[DFT (PBEsol)] Cu₂SnCl₆ in R3: hole mass (harmonic mean over directions) = 3.039 m_e
[r2SCAN meta-GGA] cubic Cu₃B₇O₁₃Br: energy above hull = 0.0 meV/atom, cohesive energy = 5.97 eV/atom, density = 4.31 g/cm³